[DD-r2SCANH with spin-orbit coupling] Li2Ba2SrCaSi2N6 (C2/c, no. 15): minimum direct energy gap less the fundamental gap with the dielectric-dependent hybrid DD-r²SCANH = 0.10 eV
[DD-r2SCANH with spin-orbit coupling] LuScH2O2 (P-4m2, no. 115): minimum direct energy gap less the fundamental gap with the dielectric-dependent hybrid DD-r²SCANH = 0.54 eV
[DD-r2SCANH with spin-orbit coupling] Cs2HgSnSe4 (I-42m, no. 121): minimum direct energy gap less the fundamental gap with the dielectric-dependent hybrid DD-r²SCANH = 0.02 eV
[DD-r2SCANH] MgBeS2 (I-42d, no. 122): minimum direct energy gap less the fundamental gap with the dielectric-dependent hybrid DD-r²SCANH = 0.00 eV
[DD-r2SCANH with spin-orbit coupling] SrZn4O5 (P3m1, no. 156): minimum direct energy gap less the fundamental gap with the dielectric-dependent hybrid DD-r²SCANH = 0.00 eV
[DD-r2SCANH] LiSiS2 (P2/m, no. 10): minimum direct energy gap less the fundamental gap with the dielectric-dependent hybrid DD-r²SCANH = 0.05 eV
[DD-r2SCANH with spin-orbit coupling] CuGa3P2Se2 (P-4m2, no. 115): minimum direct energy gap less the fundamental gap with the dielectric-dependent hybrid DD-r²SCANH = 0.00 eV
[DD-r2SCANH with spin-orbit coupling] Cd2O(OH)2 (P-3m1, no. 164): minimum direct energy gap less the fundamental gap with the dielectric-dependent hybrid DD-r²SCANH = 0.00 eV